With r2SCAN with HSE06's shift, we obtain for a-Al₂O₃–SiO₂–TiO₂ (37 mol% Al₂O₃, 38.4 mol% SiO₂, 24.7 mol% TiO₂) (remark: a learned potential made the glass) a theoretical Tauc gap of 4.715 eV and a refractive index at 633 nm of 1.730.
Calculations on C32H16I2N8Sn (space group P-1) with r2SCAN+rVV10 yield an electron mass (at 5° from b) of 1.2 m_e, an electron mass (at 17° from the normal to the bc plane) of 6.5 m_e and an electron mass (at 18° from [1−11]) of 16 m_e.